formula & space group & system & theory & phonon frequency below which 50% of the heat is carried for a grain size of 100 nm [1/cm] & phonon frequency below which 90% of the heat is carried for a grain size of 100 nm [1/cm] \\
\hline
SrCa₃Se₄ (strontium calcium selenide) & P4/mmm & T = 300 K & r2SCAN+rVV10 & 90 & 136 \\